Calculated properties

orthorhombic Li2SiS3 (space group Imm2, #44); PET-MAD-S 1.6 (machine-learned potential); conventional cell volume 231.4 Å³; number of atoms in the cell 12
monoclinic W3Se3S2Te (space group Cm, #8); HSE06+D3; cell volume V (Z = 2) 364.1 Å³